Computed values

Within DFT-PBEsol, Ba₃Hg₂Cd₂As₄ in P3̄m1 is found to have a volume of the conventional unit cell (Z = 1) of 308.1 Å³.
GeTe in R3̄m was studied in DFT-r2SCAN, where its volume of the conventional unit cell (hexagonal axes, Z = 6) equals 359.8 Å³.
K₃Cl₂Br in P6̄m2 was studied in MACE-MPA-0 (machine-learned potential), where its volume of the conventional unit cell (Z = 1) equals 207.9 Å³.
Ce₂Mn₂SiGe in P4mm was studied in DFT-HSE06, where its volume of the conventional unit cell equals 111.7 Å³ and its number of formula units Z equals 1.